Calculated properties

hcp Mo; revTPSS; cell volume: 31.66 Å³; number of atoms in the cell: 2
LiAgH2O2 [Pm]; GGA-PBE; cell volume (6 atoms): 68.26 Å³; volume per atom: 11.38 Å³
PbSn [Pm-3m, No. 221]; MACE-MPA-0 (machine-learned potential); cell volume: 59.18 Å³; number of formula units Z: 1; volume per atom: 29.59 Å³
Ta2NbWCo8 [P-4m2]; GGA-PBEsol; cell volume (Z = 1): 145.5 Å³; volume per atom: 12.12 Å³
ZnSnBiSb [R3m, No. 160]; r2SCAN+rVV10; cell volume (hexagonal axes, 12 atoms): 389.9 Å³
KYSi<sub>2</sub>O<sub>6</sub> [I-42m, No. 121]; MACE-MPA-0+D3(BJ) (machine-learned potential); cell volume (20 atoms): 187.9 Å³
Ba2YMoO6 [Fm-3m]; GGA-PBEsol; cell volume (Z = 4): 579.3 Å³
Cu<sub>2</sub>ZnZrSe<sub>4</sub> [I-4, No. 82]; HSE06; cell volume (Z = 2): 377.5 Å³
B1 AgBr; HSE06; cell volume (8 atoms): 198.2 Å³; volume per atom: 24.77 Å³
IrCoPbO<sub>6</sub> [P-31c, No. 163]; GGA-PBEsol; cell volume: 218.2 Å³; number of atoms in the cell: 18; volume per atom: 12.12 Å³
Mo3VS2Se6 [Pm]; rev-vdW-DF2; cell volume: 235.1 Å³; number of formula units Z: 1
Hg<sub>3</sub>PoBr<sub>4</sub> [P1, No. 1]; r2SCAN+rVV10; cell volume (8 atoms): 270.4 Å³
Ru<sub>2</sub>CoNi [Pmmm, No. 47]; GGA-PBEsol; cell volume (Z = 1): 47.36 Å³; volume per atom: 11.84 Å³
ThSeS [P4<sub>2</sub>/mmc, No. 131]; HSE06; cell volume (Z = 2): 158.4 Å³
NbWS2Se2 [P3m1]; r2SCAN+D3(BJ); cell volume (12 atoms): 238.7 Å³
TaVNi<sub>6</sub> [Cmmm, No. 65]; PET-OMat-S (machine-learned potential); cell volume: 188.1 Å³; number of atoms in the cell: 16